First-principles data

- Cu3Nb2O8 [P-1]: r2SCAN average potential for lithium uptake down to 0.05 V 1.31 V, capacity for lithium uptake on discharge to 0.05 V 930 mAh/g, ΔV/V$_{0}$ after Li uptake to a lower cutoff of 0.05 V 91 %
- trirutile Ta$_{2}$VO$_{6}$: r2SCAN+rVV10 average potential for lithium uptake down to 0.05 V 0.76 V, capacity for lithium uptake on discharge to 0.05 V 632 mAh/g, ΔV/V$_{0}$ after Li uptake to a lower cutoff of 0.05 V 86 %